Calculated properties

tetragonal Ca4As2O(001) covered by orthorhombic Si2CN4(100)
functional: r2SCAN+rVV10 with HSE06 band edges
valence band offset (Si2CN4 relative to Ca4As2O): -2.07 eV
conduction band offset (Si2CN4 relative to Ca4As2O): 1.84 eV